Computed values

[r2SCAN] Fe3Co4Al in #123: maximum magnetic moment on an individual atom = 3.07 Bohr magnetons, spontaneous magnetization = 1.90 T, Fermi-level spin polarization magnitude = 75 %, min(E_non-FM) − EFM = 250 meV per magnetic atom
[r2SCAN+rVV10] CuGe2O5 in #51: maximum magnetic moment on an individual atom = 0.70 Bohr magnetons, spontaneous magnetization = 0.00 T, min(E_non-FM) − EFM = -30 meV per magnetic atom
[r2SCAN] Cr3Sb in #223: maximum magnetic moment on an individual atom = 3.41 Bohr magnetons, spontaneous magnetization = 0.00 T, Fermi-level spin polarization magnitude = 0.00 %, min(E_non-FM) − EFM = -375 meV per magnetic atom
[r2SCAN] Nb4Cr3Cu3 in #129: maximum magnetic moment on an individual atom = 2.19 Bohr magnetons, spontaneous magnetization = 0.00 T, Fermi-level spin polarization magnitude = 0.00 %
[r2SCAN+rVV10] Cd2MnTe3 in #44: maximum magnetic moment on an individual atom = 4.36 Bohr magnetons, spontaneous magnetization = 0.00 T, min(E_non-FM) − EFM = -28 meV per magnetic atom
[r2SCAN+U] NiAlCrGeO6 in R3: maximum magnetic moment on an individual atom = 2.41 Bohr magnetons, spontaneous magnetization = 0.13 T, min(E_non-FM) − EFM = -50.5 meV per magnetic atom
[r2SCAN] Gd2Th2UO10 in C2/m: maximum magnetic moment on an individual atom = 6.87 Bohr magnetons, spontaneous magnetization = 0.00 T, min(E_non-FM) − EFM = -1 meV per magnetic atom
[r2SCAN+U] Sr2AgCuO4 in #12: maximum magnetic moment on an individual atom = 0.49 Bohr magnetons, spontaneous magnetization = 0.00 T
[r2SCAN+U] V2MoO4 in Imma: maximum magnetic moment on an individual atom = 2.14 Bohr magnetons, spontaneous magnetization = 0.29 T, min(E_non-FM) − EFM = -154.5 meV per magnetic atom
[r2SCAN+U] Ni3TiO5 in #12: maximum magnetic moment on an individual atom = 1.68 Bohr magnetons, spontaneous magnetization = 0.00 T, min(E_non-FM) − EFM = -71 meV per magnetic atom
[r2SCAN] Sr4CuO5 in #10: maximum magnetic moment on an individual atom = 0.53 Bohr magnetons, spontaneous magnetization = 0.00 T, min(E_non-FM) − EFM = -86 meV per magnetic atom
[r2SCAN+U] SrCo3(P2O7)2 in P21/c: maximum magnetic moment on an individual atom = 2.65 Bohr magnetons, spontaneous magnetization = 0.00 T, min(E_non-FM) − EFM = -2 meV per magnetic atom
[r2SCAN] B19 TiPd (remark: the magnetic order is undecided): maximum magnetic moment on an individual atom = 0.70 Bohr magnetons, spontaneous magnetization = 0.00 T, Fermi-level spin polarization magnitude = 0.00 %, min(E_non-FM) − EFM = -2 meV per magnetic atom
[r2SCAN+U] Gd3TiO6 in I-4m2 (remark: the magnetic order is undecided): maximum magnetic moment on an individual atom = 6.91 Bohr magnetons, spontaneous magnetization = 0.00 T, min(E_non-FM) − EFM = -2 meV per magnetic atom
[r2SCAN+rVV10] GdLu2Al5O12 in I-42d (remark: the magnetic order is undecided): maximum magnetic moment on an individual atom = 6.87 Bohr magnetons, spontaneous magnetization = 0.38 T, min(E_non-FM) − EFM = 0.0 meV per magnetic atom
[r2SCAN] Fe5Ir3 in #123: maximum magnetic moment on an individual atom = 3.33 Bohr magnetons, spontaneous magnetization = 0.00 T, Fermi-level spin polarization magnitude = 0.00 %, min(E_non-FM) − EFM = -6 meV per magnetic atom
[r2SCAN+rVV10] Cr2Mo2Te5 in #2 (remark: the magnetic order is undecided): maximum magnetic moment on an individual atom = 3.50 Bohr magnetons, spontaneous magnetization = 0.35 T, Fermi-level spin polarization magnitude = 35 %, min(E_non-FM) − EFM = 1 meV per magnetic atom
[r2SCAN] U6Co in #140 (remark: the magnetic order is undecided): maximum magnetic moment on an individual atom = 1.04 Bohr magnetons, spontaneous magnetization = 0.14 T, Fermi-level spin polarization magnitude = 10 %, min(E_non-FM) − EFM = -5 meV per magnetic atom
[HSE06] Mn4OF6 in P42/nmc: maximum magnetic moment on an individual atom = 4.19 Bohr magnetons, spontaneous magnetization = 0.00 T, min(E_non-FM) − EFM = -31 meV per magnetic atom
[r2SCAN+U] Ni2CoMoO6 in C2/m: maximum magnetic moment on an individual atom = 2.50 Bohr magnetons, spontaneous magnetization = 0.00 T, min(E_non-FM) − EFM = -80 meV per magnetic atom
[r2SCAN+rVV10] SrEu2Zn in #63: maximum magnetic moment on an individual atom = 7.03 Bohr magnetons, spontaneous magnetization = 1.28 T, Fermi-level spin polarization magnitude = 66 %, min(E_non-FM) − EFM = 23 meV per magnetic atom
[r2SCAN+rVV10] CrTa18Nb4VS16 in #6 (remark: the magnetic order is undecided): maximum magnetic moment on an individual atom = 1.86 Bohr magnetons, spontaneous magnetization = 0.01 T, Fermi-level spin polarization magnitude = 77 %, min(E_non-FM) − EFM = 1.3 meV per magnetic atom
[r2SCAN] MnRhZn6 in #123: maximum magnetic moment on an individual atom = 3.56 Bohr magnetons, spontaneous magnetization = 0.00 T, Fermi-level spin polarization magnitude = 0.00 %, min(E_non-FM) − EFM = -29 meV per magnetic atom
[r2SCAN] MnIrB in #189: maximum magnetic moment on an individual atom = 3.45 Bohr magnetons, spontaneous magnetization = 0.00 T, Fermi-level spin polarization magnitude = 0.00 %, min(E_non-FM) − EFM = -76 meV per magnetic atom
[r2SCAN+U] BaVF4 in #36: maximum magnetic moment on an individual atom = 2.24 Bohr magnetons, spontaneous magnetization = 0.00 T, min(E_non-FM) − EFM = -8 meV per magnetic atom
[r2SCAN+U] Ti2VO6 in #136: maximum magnetic moment on an individual atom = 0.81 Bohr magnetons, spontaneous magnetization = 0.00 T, min(E_non-FM) − EFM = -2 meV per magnetic atom
[r2SCAN] Rb2GdYS4 in #166: maximum magnetic moment on an individual atom = 6.97 Bohr magnetons, spontaneous magnetization = 0.00 T, min(E_non-FM) − EFM = -2 meV per magnetic atom
[r2SCAN] Ti2CrPd in #123: maximum magnetic moment on an individual atom = 1.22 Bohr magnetons, spontaneous magnetization = 0.06 T, Fermi-level spin polarization magnitude = 46 %, min(E_non-FM) − EFM = 9 meV per magnetic atom
[r2SCAN+U] NiMnRuO4 in #74: maximum magnetic moment on an individual atom = 3.99 Bohr magnetons, spontaneous magnetization = 0.74 T, min(E_non-FM) − EFM = -109 meV per magnetic atom
[r2SCAN+rVV10] MnGe2S4 in #166: maximum magnetic moment on an individual atom = 3.80 Bohr magnetons, spontaneous magnetization = 0.00 T, Fermi-level spin polarization magnitude = 0.00 %, min(E_non-FM) − EFM = -69 meV per magnetic atom
[r2SCAN] Ti2Re in I4/mmm: maximum magnetic moment on an individual atom = 0.49 Bohr magnetons, spontaneous magnetization = 0.31 T, Fermi-level spin polarization magnitude = 30 %, min(E_non-FM) − EFM = 6 meV per magnetic atom
[r2SCAN] Th2Co2In in #71: maximum magnetic moment on an individual atom = 1.22 Bohr magnetons, spontaneous magnetization = 0.13 T, Fermi-level spin polarization magnitude = 24 %, min(E_non-FM) − EFM = 4 meV per magnetic atom